Simulation summary

At the LDA (VWN) level, Nb6C5P (P-31m, No. 162) shows a N(E) within ~0.4 eV of EF of 0.485 states/eV per atom.
At the r2SCAN meta-GGA level, the Ca-Ir-Zn-In compound Ca2Ir2ZnIn3 (Cm, No. 8) shows an ε″ (interband, 0.5 eV) of 57, an ε″ (interband, 0.75 eV) of 41, an ε″ (interband, 1 eV) of 27, an ε″ (interband, 1.25 eV) of 22, an ε″ (interband, 1.5 eV) of 17 and an ε″ (interband, 2 eV) of 16.
At the vdW-DF-cx level, delafossite PtCoO2 (biaxially strained by +1.2% in the (0001) plane) (remark: doubtful: the average over energy may be far from the value at the Fermi level itself, and can even change the other way) shows a N(E) within ~0.2 eV of EF of 0.183 states/eV per atom.
At the r2SCAN+rVV10 level, Ru(HF2)F3 (C2/c, No. 15) shows a formation energy relative to the convex hull of 17 meV/atom, an atomization energy per atom of 3.78 eV per atom and a density ρ of 3.99 g/cc.
According to r2SCAN meta-GGA, the Hf-Ti-V compound HfTi2V (P4/mmm, No. 123) has a heat of formation of 0.03 eV per atom.
According to r2SCAN+rVV10, RbNbOI4 (C2, No. 5) has an electric field gradient Vzz at Rb of 2.50 ×10²¹ V/m², an electric field gradient asymmetry η at the rubidium nucleus of 0.33, a magnitude of the Rb quadrupole coupling constant of 8.08 MHz, a highest NQR transition frequency for Rb of 4.11 MHz, an electric field gradient Vzz at Nb of -11.6 ×10²¹ V/m² and an electric field gradient asymmetry η at the niobium nucleus of 0.20.
According to optB88-vdW, Ca2Pt4CuGe3 (calcium platinum copper germanide) (P-4m2, No. 115) has a N(E) within ~0.4 eV of EF of 0.490 states/eV per atom.
According to r2SCAN + spin-orbit coupling, ScInW2O8 (scandium indium tungsten oxide) (P-3m1, No. 164) has a spin-orbit-induced spin splitting in the valence band of 0.00 meV, a valence-band spin-splitting coefficient α of 0.00 eV Å, a magnitude of the conduction-band spin splitting of 0.00 meV and a conduction band spin splitting parameter αc of 0.00 eV Å.